First-principles data

According to r2SCAN+rVV10, the LaPt₂ (110)/P (010) interface (remark: this method failed a lab check: work of separation) has a separation work of 1.97 J/m2.
At the r2SCAN+rVV10 level, a TiN (001)/HfSi (111) stack shows an ideal work of separation (W_sep) of 1.79 J/m2, a work of adhesion (limited to the metal's work of cohesion) of 1.79 J/m2, a contact angle of 90 deg and an interfacial distance of 1.60 Å.
At the r2SCAN+rVV10 level, the PtSb (101̄0)/Na (100) interface shows a separation work of 1.29 J/m2, a closest atomic contact across the interface of 2.97 Å and a contact potential difference Φ(PtSb) − Φ(Na) of 1.98 eV.
At the r2SCAN+rVV10 level, the V₂MoO₈ (010)/SrCuAs (101̄0) interface shows a separation work of 1.38 J/m2, a closest atomic contact across the interface of 1.88 Å and an interface dipole Δ of 2.73 eV.
According to r2SCAN+rVV10, the Mg₂NF (101)/CuGaSe₂ (110) interface has a separation work of 0.990 J/m2, a closest atomic contact across the interface of 1.97 Å and an interface dipole Δ of -2.61 eV.
According to r2SCAN+rVV10, the Hf₂S (101̄2)/SrTe (100) interface (remark: this method failed a lab check: work of separation) has a separation work of 1.14 J/m2.
According to r2SCAN+rVV10, the TaN (101̄0) (P6̄2m)/TeO₂ (110) interface (remark: this method failed a lab check: work of separation) has a separation work of 3.20 J/m2.
According to r2SCAN+rVV10, the PtAl (100)/cubic TaN (100) interface has a separation work of 2.08 J/m2, a closest atomic contact across the interface of 2.63 Å and a contact potential difference Φ(PtAl) − Φ(TaN) of 1.39 eV.
According to r2SCAN+rVV10, the TaS₃ (101̄)/Hf (101̄0) interface has a separation work of 3.64 J/m2, a closest atomic contact across the interface of 2.44 Å and a contact potential difference Φ(TaS₃) − Φ(Hf) of 0.967 eV.
At the r2SCAN+rVV10 level, P31c Si3N4(10-10) on P63/mmc AgCoO2(10-14) shows a separation work of 2.49 J/m2, a closest atomic contact across the interface of 1.64 Å and an interface dipole Δ of -0.0291 eV.
At the r2SCAN+rVV10 level, Pbam PbZrO3(100) on P63/mmc MoS2(0001) shows a separation work of 0.305 J/m2, a closest atomic contact across the interface of 2.89 Å and an interface dipole Δ of -0.108 eV.
At the r2SCAN+rVV10 level, the GaSb (110)/GeS (001) interface, coincidence cell 2 shows a separation work of 0.371 J/m2, a closest atomic contact across the interface of 2.49 Å and an interface dipole Δ of -0.257 eV.
At the r2SCAN+rVV10 level, F-43m InSb(100) on Fm-3m LaP(100) shows a separation work of 0.92 J/m2, a closest atomic contact across the interface of 2.46 Å and an interface dipole Δ of 1.18 eV.
According to r2SCAN+rVV10, the RbLaO₂ (101̄4)/LaOF (101) interface has a separation work of 0.748 J/m2, a closest atomic contact across the interface of 2.39 Å and an interface dipole Δ of -1.24 eV.
At the r2SCAN+rVV10 level, the HfC (100)/PtSi (101) interface shows a separation work of 2.53 J/m2, a closest atomic contact across the interface of 1.90 Å and a contact potential difference Φ(HfC) − Φ(PtSi) of -1.00 eV.
At the r2SCAN+rVV10 level, the BaBiO₃ (111)/RbTbS₂ (101̄4) interface shows a separation work of 0.999 J/m2, a closest atomic contact across the interface of 1.68 Å and an interface dipole Δ of 0.0946 eV.